Formula & Space group & Method & Volume per atom [Å^3/atom] \\
\hline
HfNiGe & F-43m & LDA & 15.7 \\